Computed values

- Sn2Sc2Mg [P4/mbm]: PET-MAD-S 1.6 (machine-learned potential) volume of the conventional unit cell (Z = 2) 233.7 Å³, volume per atom 23.37 Å³
- WZ aluminium arsenide: GGA-PBEsol volume of the conventional unit cell 91.65 Å³, number of formula units Z 2
- orthorhombic copper zinc silicon selenide: r²SCAN volume of the conventional unit cell 338.1 Å³, number of atoms in the cell 16
- In3Al2N5 [Imm2]: GGA-PBEsol volume of the conventional unit cell (20 atoms) 265.3 Å³
- HgCd4SSe4 [R3m]: r²SCAN volume of the conventional unit cell (hexagonal axes, 30 atoms) 847.9 Å³
- Be3Cd2S3Se2 [Imm2]: HSEsol volume of the conventional unit cell (Z = 2) 378.2 Å³, volume per atom 18.91 Å³
- MnKO2 [Pmc21]: r²SCAN+U volume of the conventional unit cell (16 atoms) 221.6 Å³, volume per atom 13.85 Å³
- InBa2SbSe5 [Cmc21]: r²SCAN+rVV10 volume of the conventional unit cell (Z = 4) 1077 Å³